Crystal	Space group	Functional	Result
D88 pentatitanium trisilicide	-	r2SCAN-L	unit cell volume (Z = 2) 244.8 Å³
U2O2Te	I4/mmm, #139	r²SCAN	conventional cell volume 202.3 Å³; number of atoms in the cell 10; volume per atom 20.23 Å³
PbNaLi2	Fm-3m, #225	PET-OMat-S (machine-learned potential)	cell volume (16 atoms) 346.9 Å³
π-SnSe	P213	GGA-PBEsol	cell volume V (Z = 32) 1679 Å³
LiAgSc2Te4	I-4	PET-OMAD-S (machine-learned potential)	cell volume V (16 atoms) 522.2 Å³; volume per atom 32.64 Å³
Bi2MnBa3O9	P-3m1, #164	HSEsol	unit cell volume 213.9 Å³; number of formula units Z 1; volume per atom 14.26 Å³
Zn2YNaTe4	P-3m1, #164	r2SCAN+rVV10	conventional cell volume 239.6 Å³; number of formula units Z 1; volume per atom 29.95 Å³
Zr3ScIr6In4	Pm	MACE-MPA-0 (machine-learned potential)	volume of the unit cell 266.2 Å³; number of formula units Z 1
BiAu2Ba2As	P-6m2, #187	r2SCAN+rVV10	unit-cell volume (Z = 1) 178.6 Å³; volume per atom 29.77 Å³
ordered ReSe1.25Te0.75	P3m1, #156	r2SCAN+D3(BJ)	unit cell volume 271.9 Å³; number of atoms in the cell 12
α-caesium perrhenate	-	MACE-MPA-0 (machine-learned potential)	volume of the conventional unit cell (Z = 4) 577.6 Å³
chalcopyrite ZnSnAs2	I-42d	r2SCAN+rVV10	volume of the conventional unit cell 399.4 Å³; number of formula units Z 4
Mg3CaO4	Cmmm, #65	rigid-ion Morse (force field)	volume of the conventional unit cell (16 atoms) 170.3 Å³; volume per atom 10.65 Å³
Ag2RbCsBrCl3	Cm, #8	HSE06	unit cell volume 536.0 Å³; number of formula units Z 2
K2Cs2OI2	I4/mmm, #139	MACE-MPA-0 (machine-learned potential)	volume of the unit cell (14 atoms) 576.2 Å³
Ni2FeMnB4	Pmm2, #25	r²SCAN	unit cell volume 64.80 Å³; number of atoms in the cell 8
Pb9GdLa2	P-3m1, #164	SevenNet-l3i5 (machine-learned potential)	unit cell volume (12 atoms) 365.0 Å³
Zr6Ba2O13	C2/m, #12	r²SCAN	unit cell volume 640.1 Å³; number of formula units Z 2
BaCsAsS4	Pnma, #62	r2SCAN+rVV10	volume of the unit cell 822.6 Å³; number of atoms in the cell 28
VZrSi	P4/nmm, #129	GGA-PBEsol	unit cell volume (Z = 2) 95.58 Å³; volume per atom 15.93 Å³
Ir3HfTe2	P-3m1, #164	r2SCAN+D4	unit cell volume 239.9 Å³; number of atoms in the cell 12
Zn3Mg2O5	Imm2, #44	MS-PBEl	unit cell volume 244.1 Å³; number of formula units Z 2
chromous orthosilicate (Cr2SiO4)	I-42m, #121	r2SCAN+U	volume of the conventional unit cell 165.8 Å³; number of atoms in the cell 14
Zr5HfSi4	P4/m, #83	r²SCAN	unit cell volume 185.9 Å³; number of formula units Z 1; volume per atom 18.59 Å³